Simulation summary

r2SCAN run on Ba2NiSi2 (Cmcm, #63) finished: magnetic moment = 0.00 μB/formula unit